Simulation summary

Compound; Functional; Remark; kAF (T = 300 K) [W/(m K)]; Thermal diffusivity α at 300 K [mm²/s]
melt-quenched amorphous Si₀.₃₅Hf₀.₃₄La₀.₃₁O₁.₁₄₄N₀.₄₆₇; r²SCAN+rVV10; "a learned potential made the glass; this method failed its lab check; its conductivities tend to be low"; 0.651; 0.303